Calculated properties

Formula & Symmetry & Functional & Result \\
\hline
W4Nb3 & R-3m & r2SCAN meta-GGA & unit cell volume (hexagonal axes) 350.6 Å³; number of formula units Z 3 \\
NdMnIrSi2 & P4/nmm & r2SCAN meta-GGA & unit cell volume (Z = 2) 179.6 Å³ \\